Calculated properties

Li2Ca2S3 [R-3m]
functional: r2SCAN+rVV10
ρ: 2.30 g cm⁻³
cohesive energy: 4.48 eV/atom

Li3B2O4F [P21]
functional: r2SCAN
ρ: 2.22 g cm⁻³
E_compound − E_competing phases: 26 meV atom⁻¹
cohesive energy: 5.59 eV/atom

ScRhH2 [P4/mmm]
functional: r2SCAN
ρ: 6.34 g cm⁻³
E_compound − E_competing phases: 72 meV atom⁻¹
cohesive energy: 4.17 eV/atom
Fermi-level density of states: 0.39 per eV per atom

VSeCl [I-4m2]
functional: r2SCAN
ρ: 4.19 g cm⁻³
cohesive energy: 4.11 eV/atom

KCoO2 [P21]
functional: r2SCAN+U
ρ: 3.52 g cm⁻³
lab value: KCoO2 (tetragonal, P4/nmm): density = 3.65 g/cm³ (powder, directly measured, not X-ray density)

Ca3Mn2As2F4 [I4/mmm]
functional: r2SCAN
ρ: 4.22 g cm⁻³
E_compound − E_competing phases: -2 meV atom⁻¹
cohesive energy: 4.73 eV/atom

LaTaO4 [I41/a]
functional: r2SCAN
ρ: 7.51 g cm⁻³
E_compound − E_competing phases: 13 meV atom⁻¹
cohesive energy: 7.38 eV/atom

YNbB4 [Cmmm]
functional: PBE
ρ: 5.65 g cm⁻³
cohesive energy: 6.65 eV/atom
Fermi-level density of states: 0.15 per eV per atom

Cs4Cl3F [Pm-3m]
functional: PBEsol
ρ: 3.553 g cm⁻³
mean NN distance: 3.373 Å
unit-cell parameter a: 6.747 Å
F–neighbour distance averaged over the 6 closest atoms: 3.373 Å
Cl–neighbour distance averaged over the 6 closest atoms: 3.373 Å

Ca2CdH6 [I4/mmm]
functional: r2SCAN
ρ: 3.217 g cm⁻³
mean NN distance: 2.079 Å
unit-cell parameter a: 3.955 Å
c-axis lattice parameter: 13.11 Å
average distance from the Cd site to its 6 nearest neighbors: 1.945 Å

MgNiTi2O6 [R3]
functional: r2SCAN+U
ρ: 4.48 g cm⁻³
E_compound − E_competing phases: -3 meV atom⁻¹

B1 InN
functional: PBEsol
ρ: 8.523 g cm⁻³
mean NN distance: 2.324 Å
unit-cell parameter a: 4.648 Å
In–neighbour distance averaged over the 6 closest atoms: 2.324 Å
lab value: InN (P63mc): density = 6.8 g/cm³ (298 K)

LiAuCl2 [P63/mmc]
functional: r2SCAN+D4
ρ: 5.45 g cm⁻³
E_compound − E_competing phases: 24 meV atom⁻¹

BaCeN2 [R-3m]
functional: PBE
ρ: 6.70 g cm⁻³
cohesive energy: 5.22 eV/atom

CsBO2 [Cmc21]
functional: r2SCAN
ρ: 3.95 g cm⁻³
E_compound − E_competing phases: 43 meV atom⁻¹
lab value: CsBO2 (cubic): density = 3.7 g/cm³ (approximate)

TaCo3Si2 [P6/mmm]
functional: r2SCAN
ρ: 9.60 g cm⁻³
E_compound − E_competing phases: 185 meV atom⁻¹
cohesive energy: 5.57 eV/atom
Fermi-level density of states: 0.62 per eV per atom

PdGeS3 [C2/m]
functional: r2SCAN+rVV10
ρ: 4.27 g cm⁻³
E_compound − E_competing phases: -1 meV atom⁻¹
cohesive energy: 3.98 eV/atom
lab value: PdGeS3 (monoclinic): density = 4.298 g/cm³ (X-ray density)

double perovskite Ca2LuTaO6
functional: r2SCAN
ρ: 6.91 g cm⁻³
E_compound − E_competing phases: -11 meV atom⁻¹
cohesive energy: 6.83 eV/atom

rutile-type RuO2
functional: PBEsol
ρ: 7.166 g cm⁻³
mean NN distance: 1.933 Å
unit-cell parameter a: 4.466 Å
c-axis lattice parameter: 3.092 Å
average distance from the Ru site to its 6 nearest neighbors: 1.959 Å
lab value: density = 7.05 g/cm³, a = 4.51, c = 3.11 Å (tetragonal)

LaRh4In4 [P4/nmm]
functional: r2SCAN
ρ: 9.54 g cm⁻³
cohesive energy: 4.52 eV/atom
Fermi-level density of states: 0.37 per eV per atom

Na2SnBi [P4/mmm]
functional: r2SCAN+rVV10
ρ: 5.82 g cm⁻³
E_compound − E_competing phases: 58 meV atom⁻¹
cohesive energy: 2.36 eV/atom
Fermi-level density of states: 0.40 per eV per atom

Cs2Fe2TiO5 [P-421m]
functional: r2SCAN+U
ρ: 3.97 g cm⁻³
E_compound − E_competing phases: 63 meV atom⁻¹

Ti3HgH3 [Pm-3n]
functional: PBEsol
ρ: 7.73 g cm⁻³
Fermi-level density of states: 0.90 per eV per atom

Hg2GeSe4 [I-4]
functional: r2SCAN+rVV10
ρ: 7.10 g cm⁻³
E_compound − E_competing phases: -13 meV atom⁻¹
cohesive energy: 2.62 eV/atom
lab value: density = 7.2 g/cm³ (tetragonal, low-temperature modification, calculated from X-ray cell)